r2SCAN gives MoAl₃ (C2/m, #12) a C_V at 50 K of 8.0 J/(mol K), a C_V at 100 K of 36.0 J/(mol K), a C_V at 200 K of 72.8 J/(mol K), a C_V at 298 K of 86.0 J/(mol K), a C_V at 600 K of 96.0 J/(mol K) and a C_V at 1000 K of 98.4 J/(mol K).